DFT results

1T-platinum disulfide (space group P3̄m1, no. 164), shear strain of +2.25% between the [112̄0] and [0001] directions
functional: optB86b-vdW
remark: doubtful
hole mass (harmonic mean over directions): 0.526 m_e

YCu₂Te₃ (space group C2/m, no. 12), neutral vacancy on the Cu sublattice (V_Cu), at the Cu-rich extreme
functional: r2SCAN+rVV10
formation energy: 0.39 eV